When HgCu2GeTeSe3 in Cm is calculated with r2SCAN+rVV10, the ε_2^inter(3 eV) is 7.0 and the ε_2^inter(5 eV) is 8.5. When SnGa3NaP4 in P3m1 is calculated with DFT-HSE06, the atomic volume is 22.0 Å³ per atom. We ran DFT-HSE06 on TaLiSe3 in C2 and found that its calculated bandgap is 1.08 eV. When Pt2CuAg2O6 in C2/m is calculated with DFT-r2SCAN, the elastic modulus c11 is 195 GPa, the elastic modulus c12 is 78.2 GPa, the elastic modulus c13 is 70.6 GPa, the elastic modulus c22 is 183 GPa, the elastic modulus c23 is 76.5 GPa and the elastic modulus c33 is 227 GPa. We ran DFT-HSE06 on magnesium cyanamide (MgCN2) in I-42d and found that its calculated direct gap E_g^dir is 5.74 eV and its bandgap calculated with spin–orbit coupling (SOC) is 5.46 eV. We ran DFT-r2SCAN on In5Hf6Sb in Cmmm and found that its worst-axis ρ_0λ is 24.3 ×10⁻¹⁶ Ω m². When AlAu4Cu3 in I4/mmm is calculated with DFT-r2SCAN, the ε_2^inter(3 eV) is 9.1 and the ε_2^inter(5 eV) is 4.8. We ran DFT-r2SCAN on a (110) slab of BiLa3O7 in Cmcm (terminated by a half-occupied layer of O, with 2 O and La beneath, from the bulk band edges) and found that its valence band maximum below the vacuum level is 5.55 eV. When In4SiS4 in Cc is calculated with DFT-HSE06, the calculated direct gap E_g^dir is 1.30 eV and the bandgap calculated with spin–orbit coupling (SOC) is 1.18 eV. When ordered CaMg0.25Zn0.75 in R-3m is calculated with DFT-r2SCAN, the small-sphere absorption in water over the 400–700 nm range is 31 μm²/μm³ and the small-sphere absorption in water over the 700–1350 nm range is 9.1 μm²/μm³. When CsPSSe2 in Immm is calculated with DFT-r2SCAN, the lowest ω_opt(Γ) (< 0 if imaginary) is 28.19 cm^-1. When Cu3MoTi4 in P4/mmm is calculated with AM05, the density of states within about 0.2 eV of the Fermi energy is 1.401 states/eV per atom, the DOS spin polarization near E_F is -0.34 % and the largest single-site spin moment (m_max) is 0.107 Bohr magnetons.